First-principles data

crystal	symmetry	method	formation energy of the most stable exchange antisite pair [eV]
Ba<sub>3</sub>AlN<sub>3</sub>	#14	hybrid DFT (HSE06)	2.79